[r2SCAN+rVV10] Se1 Te3 W2 in Pm, T/K = 600: frequency at 50% cumulative lattice thermal conductivity = 43 cm-1, frequency at 90% cumulative lattice thermal conductivity = 91 cm-1
[r2SCAN] Cu1 O4 Se1 in C2/c, T/K = 600: frequency at 50% cumulative lattice thermal conductivity = 49 cm-1, frequency at 90% cumulative lattice thermal conductivity = 207 cm-1
[r2SCAN] Ag1 C4 Mg3 O12 in C2, T/K = 600: frequency at 50% cumulative lattice thermal conductivity = 67 cm-1, frequency at 90% cumulative lattice thermal conductivity = 242 cm-1
[r2SCAN] Ca1 Cu1 S2 Te1 Y1 in Cmcm, T/K = 600: frequency at 50% cumulative lattice thermal conductivity = 46 cm-1, frequency at 90% cumulative lattice thermal conductivity = 112 cm-1
[r2SCAN] Gd2 O7 Si2 in C2/m, T/K = 600: frequency at 50% cumulative lattice thermal conductivity = 63 cm-1, frequency at 90% cumulative lattice thermal conductivity = 378 cm-1
[r2SCAN+U] Li1 O7 P2 V1 in P21, T/K = 300: frequency at 50% cumulative lattice thermal conductivity = 62 cm-1, frequency at 90% cumulative lattice thermal conductivity = 159 cm-1
[r2SCAN] Ca1 O6 Pt1 Sr2 in P21/c, T/K = 300: frequency at 50% cumulative lattice thermal conductivity = 53 cm-1, frequency at 90% cumulative lattice thermal conductivity = 132 cm-1
[r2SCAN] GaVO4 in Cmcm, at 600 K: frequency at 50% cumulative lattice thermal conductivity = 79 cm-1, frequency at 90% cumulative lattice thermal conductivity = 271 cm-1
[r2SCAN] Ag1 Cu1 O4 V1 in I-4, T/K = 300: frequency at 50% cumulative lattice thermal conductivity = 53 cm-1, frequency at 90% cumulative lattice thermal conductivity = 228 cm-1
[r2SCAN] spodiosite-type Ca2(AsO4)Cl, T/K = 600: frequency at 50% cumulative lattice thermal conductivity = 74 cm-1, frequency at 90% cumulative lattice thermal conductivity = 284 cm-1
[r2SCAN] Ba1 N8 O1 Si6 in Imm2, T/K = 600: frequency at 50% cumulative lattice thermal conductivity = 206 cm-1, frequency at 90% cumulative lattice thermal conductivity = 495 cm-1
[r2SCAN] BaPdF4 in I4/mcm, at 300 K: frequency at 50% cumulative lattice thermal conductivity = 36 cm-1, frequency at 90% cumulative lattice thermal conductivity = 109 cm-1
[r2SCAN+rVV10] Sn3O4 in P21/c, at 300 K: frequency at 50% cumulative lattice thermal conductivity = 43 cm-1, frequency at 90% cumulative lattice thermal conductivity = 131 cm-1
[r2SCAN+rVV10] Ca3GeSe4 in Pmm2, at 300 K: frequency at 50% cumulative lattice thermal conductivity = 88 cm-1, frequency at 90% cumulative lattice thermal conductivity = 179 cm-1
[r2SCAN+U] Ga2 Ge1 Ni1 O6 in C2/c, T/K = 600: frequency at 50% cumulative lattice thermal conductivity = 72 cm-1, frequency at 90% cumulative lattice thermal conductivity = 184 cm-1
[r2SCAN] Cd1 Mg1 S2 in P-4m2, T/K = 300: frequency at 50% cumulative lattice thermal conductivity = 42 cm-1, frequency at 90% cumulative lattice thermal conductivity = 124 cm-1
[r2SCAN] O14 P4 Rh2 Sr1 in P-1, T/K = 600: frequency at 50% cumulative lattice thermal conductivity = 64 cm-1, frequency at 90% cumulative lattice thermal conductivity = 342 cm-1
[r2SCAN] Heusler Co2FeGa, T/K = 300: frequency at 50% cumulative lattice thermal conductivity = 165 cm-1, frequency at 90% cumulative lattice thermal conductivity = 242 cm-1
[r2SCAN+rVV10] spinel Lu2MgSe4, T/K = 600: frequency at 50% cumulative lattice thermal conductivity = 29 cm-1, frequency at 90% cumulative lattice thermal conductivity = 74 cm-1
[r2SCAN+U] Cr3 Fe1 O8 Zn2 in R-3m, T/K = 300: frequency at 50% cumulative lattice thermal conductivity = 72 cm-1, frequency at 90% cumulative lattice thermal conductivity = 202 cm-1
[r2SCAN] As1 Ca2 Mg1 P1 in Cmc21, T/K = 300: frequency at 50% cumulative lattice thermal conductivity = 58 cm-1, frequency at 90% cumulative lattice thermal conductivity = 147 cm-1
[r2SCAN] kesterite Ag2ZnGeS4 in I-4, T/K = 300: frequency at 50% cumulative lattice thermal conductivity = 34 cm-1, frequency at 90% cumulative lattice thermal conductivity = 111 cm-1
[r2SCAN] Ba3Cu2O4F2 in I4/mmm, at 300 K: frequency at 50% cumulative lattice thermal conductivity = 77 cm-1, frequency at 90% cumulative lattice thermal conductivity = 284 cm-1
[r2SCAN] Mg1 O6 Pd2 Pt1 in Cmmm, T/K = 300: frequency at 50% cumulative lattice thermal conductivity = 71 cm-1, frequency at 90% cumulative lattice thermal conductivity = 219 cm-1
[r2SCAN+rVV10] Ag4HfTe4 in I-42m, at 300 K: frequency at 50% cumulative lattice thermal conductivity = 15 cm-1, frequency at 90% cumulative lattice thermal conductivity = 39 cm-1
[r2SCAN] bcc Fe, T/K = 300: frequency at 50% cumulative lattice thermal conductivity = 182 cm-1, frequency at 90% cumulative lattice thermal conductivity = 248 cm-1
[r2SCAN+rVV10] Au1 P1 S2 in Pm, T/K = 300: frequency at 50% cumulative lattice thermal conductivity = 77 cm-1, frequency at 90% cumulative lattice thermal conductivity = 205 cm-1
[r2SCAN] wurtzite-stannite Cu2HgGeS4 in Pmn21, T/K = 300: frequency at 50% cumulative lattice thermal conductivity = 25 cm-1, frequency at 90% cumulative lattice thermal conductivity = 72 cm-1
[r2SCAN] Al2 Ca1 O8 Si2 in P-3c1, T/K = 300: frequency at 50% cumulative lattice thermal conductivity = 101 cm-1, frequency at 90% cumulative lattice thermal conductivity = 261 cm-1
[r2SCAN+U] O6 Ti1 V1 Y2 in P21/c, T/K = 600: frequency at 50% cumulative lattice thermal conductivity = 64 cm-1, frequency at 90% cumulative lattice thermal conductivity = 249 cm-1
[r2SCAN] Ba2Cu2ZrS5 in C2/m, at 300 K: frequency at 50% cumulative lattice thermal conductivity = 46 cm-1, frequency at 90% cumulative lattice thermal conductivity = 106 cm-1
[r2SCAN] Al1 Ca3 P3 in Cmce, T/K = 300: frequency at 50% cumulative lattice thermal conductivity = 53 cm-1, frequency at 90% cumulative lattice thermal conductivity = 149 cm-1